Computed values

formula & symmetry & case & method & result \\
\hline
N8Na4PdU3 & C2/m & - & HSE06 & computed SOC-corrected band gap 1.83 eV \\
Ba2MnIr3O12 & R-3m & - & r2SCAN & computed SOC-corrected band gap 0.00 eV \\
TlPbCu$_{2}$F$_{8}$ & I$\bar{4}$ & - & r2SCAN & computed SOC-corrected band gap 0.00 eV \\
Y$_{4}$SbAs$_{2}$ & Cmcm & - & r2SCAN+rVV10 & computed SOC-corrected band gap 0.00 eV \\
Ag3Cl6I2Th & C2/m & - & r2SCAN+rVV10 & computed SOC-corrected band gap 0.00 eV \\
Sc$_{2}$Ge$_{1.8}$Si$_{0.2}$O$_{7}$ & C2/m & random solid solution & HSE06 & computed SOC-corrected band gap 6.41 eV; computed minimum vertical gap between the valence and conduction bands 6.43 eV; computed bowing parameter b of the energy gap -0.24 eV \\
Co$_{12}$Pt$_{17}$ & I$\bar{4}$3m & - & r2SCAN & computed SOC-corrected band gap 0.00 eV \\
NiIr$_{3}$B$_{3}$ & R$\bar{3}$ & - & r2SCAN & computed SOC-corrected band gap 0.00 eV \\
Ga$_{x}$B$_{1-x}$P (x = 0.967) & P6$_{3}$mc & random solid solution & HSE06 & computed SOC-corrected band gap 2.14 eV \\
BaSn$_{4}$Bi & Immm & - & r2SCAN & computed SOC-corrected band gap 0.00 eV \\
CdS$_{1-x}$Se$_{x}$ (x = 0.364) & P6$_{3}$mc & random solid solution & HSE06 & computed SOC-corrected band gap 1.89 eV; computed bowing parameter b of the energy gap 0.22 eV; optical bowing coefficient including spin–orbit interaction 0.31 eV \\
TiSbTe$_{4}$ & C2/m & - & r2SCAN+rVV10 & computed SOC-corrected band gap 0.00 eV \\